DFT results

According to HLE17, AlK3P2 (Ibam) (+2.4% biaxial strain in the (001) plane) has a computed Eg^dir of 1.636 eV. At the DFT (r2SCAN) level, Ag2Sn3Se6 (C2/m) shows a ⟨V_Bader⟩(Ag) of 19.2 Å3, a ⟨V_Bader⟩(Sn) of 19.0 Å3 and a ⟨V_Bader⟩(Se) of 28.8 Å3. According to DFT (PBEsol), SrMgC2O6 (R-3) (+1% biaxial strain in the (0001) plane) has a minimum optical phonon frequency ω_min at the Γ point (imaginary modes negative) of 89.23 cm⁻¹, an ε∞ (isotropic average) of 2.771, a n_avg (long-wavelength limit, mean over directions) of 1.665 and a birefringence n∥ − n⊥ relative to the optic axis of -0.188. According to DFT (r2SCAN), the Zr3Co/SiGe (110) interface has a specific interfacial energy of -0.68 J m-2. According to DFT (r2SCAN), Ge4IrPd3Y2 (P4mm) has a bulk modulus B0 of 137 GPa. According to r2SCAN+rVV10 with HSE06 band edges, trigonal GST (0001) contacted by tetragonal molybdenum disilicide (101) (remark: this method failed a lab check: a barrier's change between two metals on one substrate) has an electron Schottky barrier of 0.08 eV and a hole Schottky barrier of 0.25 eV. At the PET-OMAD-S (machine-learned potential) level, Ag2CdGeTe2Se2 (C2) (+1.5% biaxial strain in the (100) plane) shows a minimum optical phonon frequency ω_min at the Γ point (imaginary modes negative) of 27.30 cm⁻¹. According to hybrid DFT (HSE06), Cu2F9LiRb3 (P-3m1) has a computed band gap of 1.01 eV. At the r2SCAN with HSE06 band edges level, an Au interstitial in cubic O3Y2 (Ia-3) (remark: further charges may be stable) shows a number of unpaired electrons in the +4 charge state of 1, a number of unpaired electrons in the +3 charge state of 0.00, a number of unpaired electrons in the +2 charge state of 1, a number of unpaired electrons in the +1 charge state of 0.00 and a number of unpaired electrons in the -1 charge state of 0.00. According to DFT (r2SCAN), La2Mn2O7Rb (I4/mmm) has a net magnetization of 0.00 μB/atom. According to r2SCAN+rVV10 with HSE06 band edges, interstitial Se in Al4Se7Sn (Pc) has a number of unpaired electrons in the +2 charge state of 0.00, a number of unpaired electrons in the 0 charge state of 0.00, a number of unpaired electrons in the -1 charge state of 1 and a number of unpaired electrons in the -2 charge state of 0.00. According to vdW-DF3-opt1, TiO (P-62m) (-0.75% biaxial strain in the (0001) plane) (remark: doubtful: the average over energy may be far from the value at the Fermi level itself, and can even change the other way) has a N(E) within ~0.2 eV of EF of 0.160 states/eV per atom.